Simulation summary

1. gamma-GeTe (space group Pnma): r²SCAN+rVV10 me* (DOS) 0.62 m0, 300 K effective density of conduction-band states NC 1.2e+19 cm^-3, energy difference between the first and second conduction bands 0.00 eV, valence-band hole effective mass 0.069 m0, density of states effective mass of holes 0.18 m0, hole effective density of states (Nv) at 300 K 2e+18 cm^-3 [experiment: GeTe (R3m): hole mass = 0.3 m_e (2e+20 carriers per cm³, density-of-states)]
2. Cs2Li2PuTe4 (space group C2/m): r²SCAN+rVV10 me* (DOS) 6.3 m0, 300 K effective density of conduction-band states NC 4e+20 cm^-3, CB1–CB2 separation within the CBM spin channel 0.05 eV, valence-band hole effective mass 2.0 m0, density of states effective mass of holes 3.2 m0, hole effective density of states (Nv) at 300 K 1.4e+20 cm^-3
3. La2LiO6Os (space group P21/c): DFT-r2SCAN me* (DOS) 3.2 m0, 300 K effective density of conduction-band states NC 1.4e+20 cm^-3, CB1–CB2 separation within the CBM spin channel 0.12 eV, valence-band hole effective mass 3.4 m0, density of states effective mass of holes 3.9 m0, hole effective density of states (Nv) at 300 K 1.9e+20 cm^-3
4. Br6Cl2FeNa6 (space group Fm-3m): r²SCAN+U+rVV10 me* (DOS) 15 m0, 300 K effective density of conduction-band states NC 1.4e+21 cm^-3, CB1–CB2 separation within the CBM spin channel 0.22 eV, density of states effective mass of holes 14 m0, hole effective density of states (Nv) at 300 K 1.3e+21 cm^-3, E(VB) − E(VB−1) in the spin channel of the valence-band maximum 0.14 eV
5. Al4Gd3O12Y (space group Pm): DFT-r2SCAN me* (DOS) 38 m0, 300 K effective density of conduction-band states NC 5.9e+21 cm^-3, CB1–CB2 separation within the CBM spin channel 0.00 eV, energy of the opposite-spin conduction band minimum above the CBM 0.03 eV, valence-band hole effective mass 3.3 m0, density of states effective mass of holes 5.2 m0
6. K3LiNa2O6Te (space group Cc): DFT-r2SCAN me* (DOS) 0.47 m0, 300 K effective density of conduction-band states NC 8e+18 cm^-3, energy difference between the first and second conduction bands 1.44 eV, valence-band hole effective mass 9.7 m0, density of states effective mass of holes 10 m0, hole effective density of states (Nv) at 300 K 7.9e+20 cm^-3
7. In2S3 (indium(III) sulfide) (space group Imm2): r²SCAN+rVV10 me* (DOS) 0.21 m0, 300 K effective density of conduction-band states NC 2.4e+18 cm^-3, energy difference between the first and second conduction bands 2.02 eV, valence-band hole effective mass 1.2 m0, density of states effective mass of holes 2.2 m0, hole effective density of states (Nv) at 300 K 8.3e+19 cm^-3
8. B8Nd2O15 (space group P2/c): DFT-r2SCAN me* (DOS) 2.7 m0, 300 K effective density of conduction-band states NC 1.1e+20 cm^-3, energy difference between the first and second conduction bands 0.03 eV, valence-band hole effective mass 4.4 m0, density of states effective mass of holes 7.0 m0, hole effective density of states (Nv) at 300 K 4.6e+20 cm^-3
9. ordered In0.5Ga1.5O3 (space group Cm): DFT-r2SCAN me* (DOS) 0.25 m0, 300 K effective density of conduction-band states NC 3.2e+18 cm^-3, energy difference between the first and second conduction bands 3.76 eV, valence-band hole effective mass 1.9 m0, density of states effective mass of holes 7.2 m0, hole effective density of states (Nv) at 300 K 4.8e+20 cm^-3
10. alpha-zirconium tetrafluoride: DFT-r2SCAN me* (DOS) 2.6 m0, 300 K effective density of conduction-band states NC 1.1e+20 cm^-3, energy difference between the first and second conduction bands 0.19 eV, valence-band hole effective mass 4.6 m0, density of states effective mass of holes 8.9 m0, hole effective density of states (Nv) at 300 K 6.6e+20 cm^-3
11. Ca2CdSnCl8 (space group P2/m): r²SCAN+rVV10 me* (DOS) 3.2 m0, 300 K effective density of conduction-band states NC 1.4e+20 cm^-3, energy difference between the first and second conduction bands 0.01 eV, valence-band hole effective mass 1.3 m0, density of states effective mass of holes 1.8 m0, hole effective density of states (Nv) at 300 K 5.9e+19 cm^-3
12. Al3F12K2Li (space group R-3m): DFT-r2SCAN me* (DOS) 0.60 m0, 300 K effective density of conduction-band states NC 1.2e+19 cm^-3, energy difference between the first and second conduction bands 2.76 eV, valence-band hole effective mass 7.8 m0, density of states effective mass of holes 21 m0, hole effective density of states (Nv) at 300 K 2.4e+21 cm^-3